Calculated properties

| Crystal | Symmetry | System | observed | Functional | Remark | Result |
|---|---|---|---|---|---|---|
| AgTiVO₅ | C2/c, monoclinic | valence-band holes | - | r2SCAN + SOC | The undoped crystal's own electrons and holes change the coefficient by 10 μV/K or more up to 10¹⁸ per cm³ at 900 K, and the second set's often at heavier doping and lower temperature too. Those values hang on the gap, and on giving electrons and holes the same relaxation time. r2SCAN usually makes a gap too narrow. HSE06 gives these bands a gap of 2.74 eV; The holes are so heavy that they may hop rather than move in bands, which the calculation assumes | Seebeck coefficient (1e+18 cm⁻³ doping, 900 K) 795 μV/K; Seebeck coefficient (1e+19 cm⁻³ doping, 900 K) 624 μV/K; Seebeck coefficient (1e+20 cm⁻³ doping, 900 K) 426 μV/K; Seebeck coefficient (1e+21 cm⁻³ doping, 900 K) 224 μV/K |
| RbPbTbBr6 | P-31c | - | - | HSE06 | 4f levels left out | computed smallest direct gap 5.07 eV |
| Hf₄NbC₄ | I4/m, tetragonal | - | - | PET-MAD-S 1.6 (machine-learned potential) | - | bulk modulus 189 GPa |
| SrAu2SnSe4 | I222 | self-trapped electron | - | r2SCAN+rVV10 | - | trapping energy 0.22 eV; level position below the CBM 0.78 eV; distortion energy E_dist 0.56 eV |
| KZnScF6 | Imma | - | - | r2SCAN | - | computed smallest direct gap 5.35 eV |
| 24R-SiC | - | - | SiC (4H, P63mc): electron mass 0.42 m_e (in the basal plane, axially averaged analysis, ODCR); SiC (6H, P63mc): electron mass 2 m_e (along c, M-L direction) | r2SCAN | - | me* in the ab plane 0.33 m_e; electron mass parallel to the c-axis 45 m_e |
| NaLa2TlSe3S | C2/m | C2/m order with 50% unlike pairs | - | PET-MAD-S 1.6 (machine-learned potential) | - | transverse acoustic velocity vT in polycrystalline form 1.926 km/s; Debye temperature ΘD from the average sound velocity 205.2 K |
| Cu₉O₂(SeO₃)₄Cl₆ | P1, triclinic | - | - | r2SCAN+U | - | net magnetization 0.00 μB/atom |
| Zr₄NbRu₅ | P4/mmm, tetragonal | - | - | r2SCAN | - | shear modulus 81.4 GPa; Young's modulus E 215 GPa; Poisson's ratio (μ) 0.32; density 9.43 g/cc; bulk modulus B 202 GPa; A^U 0.22 |
| CuAu-ordered CuInS₂ | - | - | CuInS2 (chalcopyrite, I-42d): Debye temperature 264 K | r2SCAN | - | bulk modulus divided by modulus of rigidity 2.74; speed of sound (longitudinal) 4.82 km/s; shear wave velocity 2.39 km/s; average elastic wave velocity vm 2.68 km/s; Debye temperature TD 289 K; minimum lattice thermal conductivity 0.70 W m⁻¹ K⁻¹ |
| Al₄As₃Sb | Amm2, orthorhombic | phosphorus dopant on an antimony site, 1 out of 4 | - | HSE06 | - | computed max. energy gap near EF 1.634 eV; computed energy of the lowest unoccupied state relative to the highest occupied state 1.634 eV |
| Sr₆Sb₂AsP | P2₁/c, monoclinic | - | - | r2SCAN+rVV10 | - | average frequency weighted by the Sr partial VDOS 102 cm^-1; average frequency weighted by the Sb partial VDOS 82 cm^-1; average frequency weighted by the As partial VDOS 139 cm^-1; average frequency weighted by the P partial VDOS 224 cm^-1 |
| Mn₃FeGe₂ | Ibam, orthorhombic | non-spin-polarized | - | r2SCAN+rVV10 | - | E_form 0.38 eV atom⁻¹ |
| Sc₃FeN | Pm-3m, cubic | - | - | MN15-L | - | net magnetization 0.20 μB/atom |
| Ca2AgZn4Al3 | P-4m2 | - | - | r2SCAN | - | L* 80; color coordinate a* 9; CIELAB b* 4; chroma in the CIE L*a*b* colour space 10 |
| RbLiNpSe₃ | P2₁/m, monoclinic | - | - | r2SCAN+rVV10 | - | magnitude of the Np spin magnetic moment with spin-orbit coupling 2.84 μ_B |